Simulation summary

MoW3Te8 (Imm2), +2% biaxial strain in the (010) plane by r²SCAN+rVV10 => d_max from W to its first coordination shell 2.740 Å, out-of-plane strain normal to (010) -0.988 %